Crystal & Symmetry & Theory & Result \\
\hline
M'-type yttrium tantalate & - & PBEsol & cell volume (Z = 2) 145.3 Å³ \\
Sc3Au2Si4 & C2/m & SevenNet-l3i5 (machine-learned potential) & cell volume V (Z = 2) 319.2 Å³ \\